DFT results

r2SCAN meta-GGA run on lanthanum zinc germanide (La5ZnGe2) [I4/mcm] finished: conventional cell volume = 939.5 Å³, number of formula units Z = 4
MACE-MPA-0+D3(BJ) (machine-learned potential) run on gallium aluminum oxide (GaAlO3) [Cmc21] finished: conventional cell volume = 201.1 Å³, number of formula units Z = 4
DFT (PBEsol) run on hafnium titanium nitride (HfTiN2) [R-3m] finished: conventional cell volume (hexagonal axes) = 124.8 Å³, number of atoms in the cell = 12, volume per atom = 10.40 Å³
r2SCAN+rVV10 run on RhCoP [P4/nmm] finished: conventional cell volume (6 atoms) = 69.93 Å³
r2SCAN+rVV10 run on hafnium zirconium sulfide (Hf3ZrS8) [R-3m] finished: conventional cell volume (hexagonal axes, 36 atoms) = 828.7 Å³
DFT (PBEsol) run on ZrTa3Ge2 [Fmm2] finished: conventional cell volume = 410.7 Å³, number of atoms in the cell = 24, volume per atom = 17.11 Å³
r2SCAN meta-GGA run on YLa4S4Cl [C2/m] finished: conventional cell volume = 490.2 Å³, number of atoms in the cell = 20
GFN1-xTB (tight binding) run on titanium dioxide (TiO2) [P3121] finished: conventional cell volume = 153.2 Å³, number of atoms in the cell = 9